Simulation summary

When BiMgO3 (R3) is calculated with HSE06 hybrid DFT, the calculated energy band gap is 1.98 eV.
We ran HSE06 hybrid DFT on RbKCd2As2 (P-3m1) (keeping the RbKCd2P2 lattice) and found that its calculated energy band gap is 0.75 eV.
When KTb2CuS4 (Cmcm) is calculated with r2SCAN meta-GGA (remark: 4f levels left out), the calculated energy band gap is 1.15 eV.
When LaYNi2P2 (P-3m1) is calculated with HSE06 hybrid DFT, the calculated energy band gap is 0.00 eV.
When Hf3Al5 (Pmmm) is calculated with HSE06 hybrid DFT, the calculated energy band gap is 0.00 eV.
When C32H22CuF2N6S4 (C2/m) is calculated with r²SCAN+rVV10, the calculated energy band gap is 0.89 eV.
We ran DD-r²SCANH with spin-orbit coupling on ZnInGaTe4 (I-4) and found that its calculated energy band gap is 1.69 eV.
When K2HfCl2I4 (C2/m) (+1.2% uniaxial strain along [001]) is calculated with RS-DDH, the calculated energy band gap is 4.06 eV.